Al4Pd3Mn [P4/mmm]
functional: r²SCAN
remark: doubtful; without LO-TO splitting
highest phonon wavenumber at q = 0 (without LO–TO splitting): 321 1/cm

Ru4MnCr [Amm2], ruthenium-99 Mössbauer spectra
functional: r²SCAN
mean IS (vs. metallic Ru): 0.04 mm/s

Sr6Se5S [C2/m], at 600 K
functional: r2SCAN+rVV10
phonon thermal conductivity along the a axis: 4.5 W m⁻¹ K⁻¹
lattice thermal conductivity along the b axis: 4.2 W m⁻¹ K⁻¹
phonon thermal conductivity parallel to c: 4.5 W m⁻¹ K⁻¹

(0 1 0)-oriented Ni4LaSi surface [Cmmm], no spin
functional: LDA
specific surface energy: 1.97 J/m^2

In2IrSr [Cmcm]
functional: r²SCAN
shear modulus: 27.4 GPa
modulus of elasticity: 71.5 GPa
negative ratio of transverse to axial strain: 0.30
density: 8.72 g/cm³
inverse volume compressibility: 57.2 GPa
universal anisotropy index A^U: 2.2

Cu6BaO4 [Pnna], temperature: 300
functional: r2SCAN+U
c-axis lattice thermal conductivity at 300 K from the Boltzmann transport equation with r2SCAN+U: 1.00 W m⁻¹ K⁻¹

amorphous Si51B37P12 oxide
functional: r2SCAN+rVV10
remark: a learned potential made the glass
density: 2.18 g/cm³

GaIrNiMn [I-4m2]
functional: r2SCAN+SOC
orbital moment per Mn atom (M ∥ c): 0.047 Bohr magnetons

Sc2YN3 [Immm], at 600 K
functional: r²SCAN
median free path ℓ of the phonons that carry heat: 12 nm
v_median of heat-carrying phonons: 4.5 km/s
median lifetime of heat-carrying phonons: 2.1 ps

NiCo3Ir [Imm2], +2% biaxial strain in the (010) plane, other dimensions held
functional: SOGGA
density of states N(E) averaged over approximately EF ± 0.4 eV: 1.347 states/eV per atom
maximum site-projected spin moment: 1.693 Bohr magnetons

ScPtAg [Cmcm]
functional: r²SCAN
interband contribution to ε2 at 0.5 eV: 29
interband contribution to ε2 at 0.75 eV: 27
interband contribution to ε2 at 1 eV: 26
interband contribution to ε2 at 1.25 eV: 22
interband contribution to ε2 at 1.5 eV: 21
interband contribution to ε2 at 2 eV: 16

Pt3RhNb4 [C2/m]
functional: r²SCAN
perceptual lightness L*: 83
color coordinate a*: -1
b* (CIELAB color): 4
C* (CIELAB color): 4

RhKP [P4/nmm]
functional: r2SCAN+rVV10
shortest Rh–P distance: 2.33 angstrom
shortest K–P distance: 3.29 angstrom

WV3Ta2 [R-3m], +1% biaxial strain in the (11-20) plane
functional: HSE06
density of states N(E) averaged over approximately EF ± 0.2 eV: 0.277 states/eV per atom
strain energy Es: 3.620 meV per atom
mean in-plane stress (negative in compression): 3.662 GPa

AlMnHf [Imma]
functional: r²SCAN
B0: 108 GPa

Pu3CeK4O12 [C2/m]
functional: r2SCAN+U
E above hull: 47 meV per atom
density: 6.45 g/cm³

FeBiSe [Pbca], at 300 K
functional: r²SCAN
remark: metallic, and in good metals electrons carry most of the heat; the lattice part leaves out scattering by electrons, so may be too high
phonon thermal conductivity along the a axis: 2.3 W m⁻¹ K⁻¹
lattice thermal conductivity along the b axis: 2.3 W m⁻¹ K⁻¹
phonon thermal conductivity parallel to c: 2.1 W m⁻¹ K⁻¹

FeIr2Si [P4/mmm]
functional: r²SCAN
avg. Bader charge (Ir): -1.22 e
avg. Bader charge (Fe): 0.74 e
avg. Bader charge (Si): 1.69 e

PdV5 [C2/m], -2.25% biaxial strain in the (001) plane
functional: WC
density of states N(E) averaged over approximately EF ± 0.2 eV: 0.897 states/eV per atom

ordered Ba0.8Sr0.2O [I4/m], vanadium substitutional on strontium
functional: HSE06
remark: further charges may be stable
(2+/3+) thermodynamic transition level above the valence band edge: 0.48 eV
(2+/3+) thermodynamic transition level below the conduction band edge: 3.01 eV
(+/2+) thermodynamic transition level above the valence band edge: 3.09 eV
(+/2+) thermodynamic transition level below the conduction band edge: 0.40 eV

Fm-3m ThN(100) on Fm-3m LaBi(100)
functional: r2SCAN+rVV10
ideal work of separation: 1.18 J/m^2
shortest interatomic distance across the interface: 2.63 angstrom
contact potential difference V_CPD: -1.40 eV

C7H7ClCuNO2 [P2_1/c]
functional: r2SCAN+rVV10
magnitude of e²qQ/h at the Cu site: 31.1 MHz
highest-frequency Cu NQR line: 17.9 MHz
electric field gradient Vzz at Cl: 8.06 ×10²¹ V/m²
Cl-site field-gradient asymmetry parameter: 0.71
magnitude of e²qQ/h at the Cl site: 15.9 MHz
highest-frequency Cl NQR line: 8.61 MHz

CuAgPS4 [I-4], arsenic substitutional on phosphorus, 1 in 5
functional: HSE06
remark: doubtful: it includes the strain energy of another functional's geometry
substitutional energy: 1.07 eV

Sr2S2O7 [Cm]
functional: r²SCAN
volume: 15.0 Å³/atom